Simulation summary

MgNbIr2 in I4/mmm; r²SCAN; imaginary part of the interband dielectric function at 3 eV: 26; imaginary part of the interband dielectric function at 5 eV: 12
Hg2ZnSe3 in Cc, n-type carriers; r2SCAN+SOC (remark: The undoped crystal's own electrons and holes change the coefficient by 10 μV/K or more up to 10¹⁸ per cm³ at 600 K and up to 10¹⁹ at 900 K, and the second set's often at heavier doping and lower temperature too. Those values hang on the gap, and on giving electrons and holes the same relaxation time. r2SCAN usually makes a gap too narrow. HSE06 gives these bands a gap of 0.47 eV); maximum PF/τ at 300 K: 0.50 ×10¹⁰ W/(m K² s); maximum PF/τ at 600 K: 1.8 ×10¹⁰ W/(m K² s); maximum PF/τ at 900 K: 3.7 ×10¹⁰ W/(m K² s)
Rb3LuSi2O7 in P63/mmc; r²SCAN; volume per atom: 16 Å³ per atom
Ca5Au2N4 in P4/ncc; r2SCAN+SOC; electronic band gap at the r2SCAN+SOC level: 0.48 eV
LaMg6In6 in Immm; r²SCAN; compression modulus: 47 GPa
Bi2Sb2S3 in R-3m, electrons; r2SCAN+SOC (remark: The undoped crystal's own electrons and holes change the coefficient by 10 μV/K or more up to 10¹⁸ per cm³ at 300 K, up to 10¹⁹ at 600 K and up to 10²⁰ at 900 K, and the second set's often at heavier doping and lower temperature too. Those values hang on the gap, and on giving electrons and holes the same relaxation time. r2SCAN usually makes a gap too narrow. HSE06 gives these bands a gap of 0.20 eV); thermopower at 300 K for a doping level of 1e+18 cm⁻³: -262 μV/K; thermopower at 300 K for a doping level of 1e+19 cm⁻³: -210 μV/K; thermopower at 300 K for a doping level of 1e+20 cm⁻³: -103 μV/K; thermopower at 300 K for a doping level of 1e+21 cm⁻³: -46 μV/K
Nb8Rh in Fmmm; HSE; theoretical energy gap: 0.0 eV
LiAg2LaCl6 in R3; r2SCAN+rVV10; in-plane electron effective mass m*_ab: 0.55 m_0; electron mass parallel to the c-axis: 0.62 m_0
ScPd2Zn3 in P6/mmm; r²SCAN; heat of formation: -0.6 eV/atom
double perovskite neodymium magnesium titanate; r²SCAN; 1D u_rms(Nd) at 298 K: 0.069 Å; 1D u_rms(Mg) at 298 K: 0.066 Å; 1D u_rms(Ti) at 298 K: 0.062 Å; 1D u_rms(O) at 298 K: 0.076 Å
Hf3Zr3CoAs2 in P-62m; r²SCAN; real part of the dielectric function at 633 nm: -0.22; imaginary permittivity ε″ at 633 nm: 21
CaNi4In in F-43m; r²SCAN (remark: the magnetic order is undecided); largest atomic magnetic moment: 0.20 μ_B; magnetisation μ_0M: 0.09 T; magnitude of the spin polarization at the Fermi level: 17 %; ferromagnetic stabilization energy relative to the lowest competing magnetic order: 1 meV per magnetic atom
La6As5Te in C2/m, (131) surface, La6As5Te-terminated, with La beneath; r2SCAN+rVV10; WF: 3.2 eV
In2O3 (indium sesquioxide) in Pbcn, biaxially strained by +1.5% in the (001) plane; r²SCAN; longest O bond length in the first coordination shell: 2.330 Å; lattice strain perpendicular to the (001) planes: -1.302 %
Al4C2SeS in I-4, N substituting for C, Wyckoff position 2a (0, 0, 0); HSE; charge-state transition level (0/+1) referenced to the VBM: 2.24 eV; charge-state transition level (0/+1) under the CBM: 0.04 eV
SiO2 (silicon dioxide) in P42/n; HSE; theoretical energy gap: 7.4 eV [measured: SiO2 (quartz, P3121): band gap = 9.0 eV (approximate)]
MgHg6Te7 in Cm, Se substituting for Te (site 7 of 7), 1 in 21; r²SCAN; substitution energy E_sub: -0.1 eV
Suzuki-type Li6MgBr8 in Fm-3m; r2SCAN shifted to the HSE06 gap; refractive index n (λ → ∞): 1.81; electronic part of the relative permittivity (ε_el): 3.29; n(589 nm): 1.84; Abbe coefficient: 38; photon energy hν at the 1 per micron onset of direct absorption: 5.97 eV; theoretical absorption onset energy minus bandgap: 0.02 eV
TaTiMo2 in Cmmm; PET-OMat-S (machine-learned potential); softest optical mode frequency at q = 0 (negative if unstable): 74.77 cm-1
spinel zinc rhodium oxide, Rh monovacancy, optimal growth conditions for forming the defect; r2SCAN with HSE06 band edges; formation energy in the -3 charge state with the Fermi level at the valence band maximum: 7.30 eV
RbLiPbCl4 in P21/m; r2SCAN+rVV10; size of the Li NMR quadrupolar coupling C_Q: 0.028 MHz; highest-frequency Li NQR line: 0.014 MHz; main component V_zz of the EFG tensor at Pb: 15.3 ×10²¹ V/m²; electric field gradient asymmetry η at the lead nucleus: 0.43
Mg3WIr4 in P4/mmm; r²SCAN; mean Bader charge on magnesium atoms: 1.63 e; mean Bader charge on tungsten atoms: 1.19 e; mean Bader charge on iridium atoms: -1.52 e
NbFeNi2 in I4/mmm; r²SCAN; reflectance at 450 nm: 58 %; reflectance at 550 nm: 57 %; reflectance at 633 nm: 55 %; reflectance at 650 nm: 55 %
MgCoPb in P4/nmm; PBEsol+DMFT; highest long-lived on-site d-electron moment in the paramagnetic (PM) phase: 0.311 μ_B; maximum instantaneous local moment of a d shell: 1.397 μ_B; mass enhancement factor: 1.476
Rb2MoOCl5 in I4mm; r2SCAN+U+rVV10; m*_DOS (electrons): 5.7 m_0; 300 K effective density of conduction-band states N_C: 3.5e+20 cm^-3; energy separation to the next conduction band of the same spin: 0.02 eV; hole mass: 4.1 m_0; m_dh*: 6.3 m_0; valence band effective density of states N_v at 300 K: 4e+20 cm^-3
HfMoO5 in C2/c; HSE; net magnetization: 0.0 μB per atom
MnTi7F24 in P-1; r2SCAN+U; compression modulus: 15 GPa
WAs2 (tungsten diarsenide) in C2/m, biaxially strained by +2.4% in the (001) plane; r²SCAN; longest As bond length in the first coordination shell: 3.020 Å; lattice strain perpendicular to the (001) planes: -1.579 %
a-Zn0.52Ge0.3W0.12Al0.06O1.57; r2SCAN with HSE06's shift (remark: a learned potential made the glass); theoretical E_Tauc: 3.85 eV; n at 633 nm: 1.896
Ni3VO5 in P21/m; r2SCAN+U; net magnetization: 0.3 μB per atom
CoAsS (cobalt arsenic sulfide) in P213, n-type carriers; r2SCAN+SOC (remark: The undoped crystal's own electrons and holes change the coefficient by 10 μV/K or more up to 10¹⁹ per cm³ at 900 K, and the second set's often at heavier doping and lower temperature too. Those values hang on the gap, and on giving electrons and holes the same relaxation time. r2SCAN usually makes a gap too narrow. HSE06 gives these bands a gap of 1.72 eV); thermopower at 600 K for a doping level of 1e+18 cm⁻³: -811 μV/K; thermopower at 600 K for a doping level of 1e+19 cm⁻³: -614 μV/K; thermopower at 600 K for a doping level of 1e+20 cm⁻³: -416 μV/K; thermopower at 600 K for a doping level of 1e+21 cm⁻³: -220 μV/K
PtCu2Al in I-4m2; MACE-MPA-0 (machine-learned potential); softest optical mode frequency at q = 0 (negative if unstable): 95.28 cm-1